crystal	symmetry	theory	remark	formation energy per atom [eV atom⁻¹]
Sr$_2$Pt$_4$SnAs$_3$	P$\bar{4}$m2, #115	DFT (r2SCAN)	-	-0.8
SrPd$_2$Zn$_3$	P6/mmm, #191	MS2	-	-0.5
Pt$_2$Ga	P6$_3$/mmc, #194	DFT (r2SCAN)	-	-0.5
Rb4NbO4	C2/m	MACE-MPA-0 (machine-learned potential)	-	-1.7
Ca$_2$CuGa$_3$Al$_4$	P$\bar{4}$m2, #115	DFT (r2SCAN)	-	-0.4
PuGa	Pm-3m	PET-OMat-S (machine-learned potential)	-	-0.4
HfNi$_4$Ag	F$\bar{4}$3m, #216	DFT (LDA)	doubtful: it includes the strain energy of another functional's geometry	-0.4
SnPd2SbBi2	Cm	AM05	doubtful: it includes the strain energy of another functional's geometry	-0.3
NaFe$_2$Br$_8$	P$\bar{1}$, #2	r2SCAN+U+rVV10	-	-0.7
C$_{14}$H$_{10}$Cl$_2$Cu$_2$N$_4$	P2$_1$/c, #14	r2SCAN+rVV10	-	0.0
Mo$_4$N$_3$	C2/m, #12	PET-MAD-S 1.6 (machine-learned potential)	-	-0.5
SnSi3	R3m	rev-vdW-DF2	doubtful: it includes the strain energy of another functional's geometry	0.1